First-principles data

Within optB86b-vdW, Ba2V4Te3O18 [C2/c] is found to have a volume of the conventional unit cell (Z = 4) of 1612 Å³ and a volume per atom of 14.93 Å³.